Computed values

compound & space group & functional & energy above hull [meV/atom] & cohesive energy [eV/atom] & states at Fermi level [per eV per atom] & unenhanced Sommerfeld coefficient [mJ/(mol K²)] & density [g/cm³] & formation energy with spin-orbit coupling [eV/atom] \\
\hline
Y2Ni2Au & Cmmm & r²SCAN & 17 & 4.78 & 0.72 & 8.50 & 8.59 & -0.600 \\